Sr2Ru12P7 [P-6] by r²SCAN -> Ru 4d orbital occupancy per atom 7.4, ruthenium 4d band centre (filled states only, Fermi level at zero) -2.66 eV, P 3p orbital occupancy per atom 3.4, phosphorus 3p band centre (filled states only, Fermi level at zero) -5.05 eV
Na2YF6 [P-62m] by r²SCAN -> Y 4d orbital occupancy per atom 0.9, yttrium 4d band centre (filled states only, Fermi level at zero) -2.34 eV, F 2p orbital occupancy per atom 5.6, fluorine 2p band centre (filled states only, Fermi level at zero) -1.44 eV
LaAu5Zn [I-4m2] by r²SCAN -> Zn 3d orbital occupancy per atom 10, zinc 3d band centre (filled states only, Fermi level at zero) -7.45 eV
Na5BaTaP4 [Cc] by r²SCAN+rVV10 -> Ba 5p orbital occupancy per atom 6.0, occupied Ba 5p band center relative to the valence band maximum -12.78 eV, Ta 5d orbital occupancy per atom 3.9, P 3p orbital occupancy per atom 4.4, occupied P 3p band center relative to the valence band maximum -1.39 eV
Ba2PdAg3Sb4 [P-4m2] by r²SCAN+rVV10 -> Sb 5s orbital occupancy per atom 1.8, antimony 5s band centre (filled states only, Fermi level at zero) -9.43 eV, Sb 5p orbital occupancy per atom 4.0, antimony 5p band centre (filled states only, Fermi level at zero) -2.85 eV
CrPd6Te [P4/mmm] by r²SCAN -> Cr 3d orbital occupancy per atom 4.8, chromium 3d band centre (filled states only, Fermi level at zero) -1.71 eV, Pd 4d orbital occupancy per atom 9.3, palladium 4d band centre (filled states only, Fermi level at zero) -2.71 eV, Te 5s orbital occupancy per atom 1.8, tellurium 5s band centre (filled states only, Fermi level at zero) -12.36 eV
La2Pd3PtIn2 [P3m1] by r²SCAN -> Pt 5d orbital occupancy per atom 9.0, platinum 5d band centre (filled states only, Fermi level at zero) -3.26 eV, In 5s orbital occupancy per atom 1.2, indium 5s band centre (filled states only, Fermi level at zero) -6.02 eV, In 5p orbital occupancy per atom 2.0, indium 5p band centre (filled states only, Fermi level at zero) -2.76 eV
TaSeO5 [P1] by r²SCAN -> Ta 5d orbital occupancy per atom 2.4, occupied Ta 5d band center relative to the valence band maximum -3.27 eV, Se 4p orbital occupancy per atom 1.7, occupied Se 4p band center relative to the valence band maximum -5.49 eV, O 2p orbital occupancy per atom 4.8, occupied O 2p band center relative to the valence band maximum -2.44 eV
Co3V(PO4)4 [Pm] by r²SCAN+U -> Co 3d orbital occupancy per atom 6.9, occupied Co 3d band center relative to the valence band maximum -4.52 eV, V 3d orbital occupancy per atom 2.9, occupied V 3d band center relative to the valence band maximum -3.62 eV, P 3p orbital occupancy per atom 1.0, occupied P 3p band center relative to the valence band maximum -6.13 eV
Sn3O2F2 [Pnma] by r²SCAN+rVV10 -> Sn 5s orbital occupancy per atom 1.6, occupied Sn 5s band center relative to the valence band maximum -4.56 eV, Sn 5p orbital occupancy per atom 1.1, occupied Sn 5p band center relative to the valence band maximum -3.53 eV, O 2p orbital occupancy per atom 5.0, occupied O 2p band center relative to the valence band maximum -4.46 eV
C12H17N3O2 [P-1] by r²SCAN+rVV10 -> N 2p orbital occupancy per atom 3.9, occupied N 2p band center relative to the valence band maximum -4.31 eV
Sr3Ga2N4 [Pnna] by r²SCAN -> Ga 4s orbital occupancy per atom 0.8, occupied Ga 4s band center relative to the valence band maximum -6.89 eV, Ga 4p orbital occupancy per atom 1.2, occupied Ga 4p band center relative to the valence band maximum -3.74 eV, N 2p orbital occupancy per atom 4.5, occupied N 2p band center relative to the valence band maximum -1.52 eV
Sc2Ru3Sn [Cmmm] by r²SCAN -> Sc 3d orbital occupancy per atom 1.8, scandium 3d band centre (filled states only, Fermi level at zero) -1.89 eV, Ru 4d orbital occupancy per atom 7.6, ruthenium 4d band centre (filled states only, Fermi level at zero) -1.74 eV, Sn 5s orbital occupancy per atom 1.2, tin 5s band centre (filled states only, Fermi level at zero) -8.30 eV
Ba7Au4Zn [Cm] by r²SCAN -> Ba 5p orbital occupancy per atom 6.0, barium 5p band centre (filled states only, Fermi level at zero) -14.45 eV, Au 5d orbital occupancy per atom 9.9, gold 5d band centre (filled states only, Fermi level at zero) -4.69 eV, Zn 3d orbital occupancy per atom 10, zinc 3d band centre (filled states only, Fermi level at zero) -7.43 eV
AgPtBr2F4 [C2/m] by r²SCAN -> F 2p orbital occupancy per atom 5.6, fluorine 2p band centre (filled states only, Fermi level at zero) -3.81 eV
MgMn5Se6 [C2/m] by r²SCAN -> Mn 3d orbital occupancy per atom 5.3, occupied Mn 3d band center relative to the valence band maximum -3.05 eV, Se 4p orbital occupancy per atom 5.2, occupied Se 4p band center relative to the valence band maximum -3.09 eV
Sc6PdGa2 [Immm] by r²SCAN -> Ga 4p orbital occupancy per atom 2.8, gallium 4p band centre (filled states only, Fermi level at zero) -1.87 eV
Hf2NbAu [P4/mmm] by r²SCAN -> Hf 5d orbital occupancy per atom 3.0, hafnium 5d band centre (filled states only, Fermi level at zero) -1.89 eV, Nb 4d orbital occupancy per atom 4.4, niobium 4d band centre (filled states only, Fermi level at zero) -1.41 eV, Au 5d orbital occupancy per atom 9.5, gold 5d band centre (filled states only, Fermi level at zero) -5.49 eV
UH12C8O6 [P-1] by r²SCAN+rVV10 -> U 6d orbital occupancy per atom 1.7, occupied U 6d band center relative to the valence band maximum -3.26 eV, U 5f orbital occupancy per atom 2.6, occupied U 5f band center relative to the valence band maximum -1.44 eV, H 1s orbital occupancy per atom 0.7, occupied H 1s band center relative to the valence band maximum -3.47 eV
K2Pa2Se5 [Cmce] by r²SCAN+rVV10 -> K 3p orbital occupancy per atom 6.0, occupied K 3p band center relative to the valence band maximum -14.82 eV, Pa 6d orbital occupancy per atom 2.5, Pa 5f orbital occupancy per atom 1.8, occupied Pa 5f band center relative to the valence band maximum -1.61 eV, Se 4p orbital occupancy per atom 4.5
BaIrIn [P21/c] by r²SCAN -> In 5p orbital occupancy per atom 2.3, indium 5p band centre (filled states only, Fermi level at zero) -2.28 eV
KHg2Br5 [P21/m] by r²SCAN+rVV10 -> K 3p orbital occupancy per atom 6.0, occupied K 3p band center relative to the valence band maximum -12.56 eV, Hg 5d orbital occupancy per atom 9.9, occupied Hg 5d band center relative to the valence band maximum -5.74 eV, Br 4p orbital occupancy per atom 5.5, occupied Br 4p band center relative to the valence band maximum -1.50 eV
Cs2InTiCl6 [Immm] by r²SCAN+U+rVV10 -> Cs 5p orbital occupancy per atom 6.0, occupied Cs 5p band center relative to the valence band maximum -7.99 eV, In 5s orbital occupancy per atom 1.9, occupied In 5s band center relative to the valence band maximum -2.11 eV, In 5p orbital occupancy per atom 0.9, Ti 3d orbital occupancy per atom 2.4
Li2ScAsSe4 [P2/m] by r²SCAN -> Sc 3d orbital occupancy per atom 1.6, As 4s orbital occupancy per atom 1.9, occupied As 4s band center relative to the valence band maximum -10.07 eV, As 4p orbital occupancy per atom 2.6, Se 4p orbital occupancy per atom 4.8, occupied Se 4p band center relative to the valence band maximum -2.47 eV
Cs8Ta6O19 [I4/m] by r²SCAN -> Cs 5p orbital occupancy per atom 5.9, occupied Cs 5p band center relative to the valence band maximum -7.04 eV, Ta 5d orbital occupancy per atom 2.4, occupied Ta 5d band center relative to the valence band maximum -3.07 eV, O 2p orbital occupancy per atom 5.0, occupied O 2p band center relative to the valence band maximum -1.84 eV
Nb2O5 [P1] by r²SCAN -> Nb 4d orbital occupancy per atom 2.5, occupied Nb 4d band center relative to the valence band maximum -3.85 eV, O 2p orbital occupancy per atom 4.8, occupied O 2p band center relative to the valence band maximum -2.63 eV
FePd5Au6 [Immm] by r²SCAN -> Fe 3d orbital occupancy per atom 6.4, iron 3d band centre (filled states only, Fermi level at zero) -4.07 eV, Pd 4d orbital occupancy per atom 9.4, palladium 4d band centre (filled states only, Fermi level at zero) -2.28 eV, Au 5d orbital occupancy per atom 9.7, gold 5d band centre (filled states only, Fermi level at zero) -4.36 eV
Zr2InAl2 [P4/mbm] by r²SCAN -> Zr 4d orbital occupancy per atom 3.2, zirconium 4d band centre (filled states only, Fermi level at zero) -1.96 eV, In 5s orbital occupancy per atom 0.9, indium 5s band centre (filled states only, Fermi level at zero) -6.85 eV, In 5p orbital occupancy per atom 2.3, indium 5p band centre (filled states only, Fermi level at zero) -3.31 eV
BaPt2Sb2 [P21/m] by r²SCAN -> Ba 5p orbital occupancy per atom 6.0, barium 5p band centre (filled states only, Fermi level at zero) -13.52 eV, Pt 5d orbital occupancy per atom 9.2, platinum 5d band centre (filled states only, Fermi level at zero) -3.41 eV, Sb 5s orbital occupancy per atom 1.7, antimony 5s band centre (filled states only, Fermi level at zero) -9.77 eV
ordered K0.5Li0.5VO3 [C2/c] by r²SCAN -> K 3p orbital occupancy per atom 6.0, occupied K 3p band center relative to the valence band maximum -10.78 eV, V 3d orbital occupancy per atom 2.9, occupied V 3d band center relative to the valence band maximum -2.90 eV, O 2p orbital occupancy per atom 4.8, occupied O 2p band center relative to the valence band maximum -1.85 eV
Hf5MnSb2 [I4/mcm] by r²SCAN -> Sb 5p orbital occupancy per atom 3.6, antimony 5p band centre (filled states only, Fermi level at zero) -4.00 eV
RbAg2TaS4 [Ama2] by r²SCAN+rVV10 -> Rb 4p orbital occupancy per atom 6.0, occupied Rb 4p band center relative to the valence band maximum -10.77 eV, Ag 4d orbital occupancy per atom 9.7, occupied Ag 4d band center relative to the valence band maximum -3.61 eV, Ta 5d orbital occupancy per atom 3.8, S 3p orbital occupancy per atom 4.7